When OsSe₂ (Pa3̄) is calculated with PBE0, the volume of the conventional unit cell is 209.6 Å³, the number of formula units Z is 4 and the volume per atom is 17.47 Å³.
When BSCl (P2₁/c) is calculated with r2SCAN+rVV10, the volume of the conventional unit cell (Z = 4) is 208.4 Å³.
We ran r²SCAN on AgCdHgAlS₄ (Ama2) and found that its volume of the conventional unit cell is 754.9 Å³ and its number of atoms in the cell is 32.
We ran r2SCAN+rVV10 on Cs₂K₂ZnP₂ (R3̄m) and found that its volume of the conventional unit cell (hexagonal axes) is 790.0 Å³ and its number of atoms in the cell is 21.
We ran DFT-LDA on PdTeSe (P2₁/c) (remark: doubtful: this method may have relaxed the cell to another structure than the given one) and found that its volume of the conventional unit cell (12 atoms) is 251.9 Å³.
We ran r2SCAN+D4 on GeSb₄Se₄ (R3̄m) and found that its volume of the conventional unit cell (hexagonal axes) is 764.6 Å³, its number of atoms in the cell is 27 and its volume per atom is 28.32 Å³.
We ran r2SCAN+U on Na₂CoO₃ (C2/m) and found that its volume of the conventional unit cell is 241.2 Å³ and its number of formula units Z is 4.
When C₂H₄FNS (P1̄) is calculated with DFT-LDA, the volume of the conventional unit cell (Z = 2) is 177.6 Å³.
We ran EAM (force field) on TaMo₅ (Cmmm) and found that its volume of the conventional unit cell is 191.1 Å³ and its number of atoms in the cell is 12.
We ran r²SCAN on Ni₃Sb (P6₃/mmc) and found that its volume of the conventional unit cell (Z = 2) is 100.5 Å³ and its volume per atom is 12.56 Å³.
When ZrTiV₄Si₁₂ (P2) is calculated with GGA-PBEsol, the volume of the conventional unit cell is 239.5 Å³, the number of formula units Z is 1 and the volume per atom is 13.31 Å³.
We ran r²SCAN on 3R-AgScO₂ and found that its volume of the conventional unit cell (hexagonal axes) is 165.4 Å³, its number of formula units Z is 3 and its volume per atom is 13.78 Å³.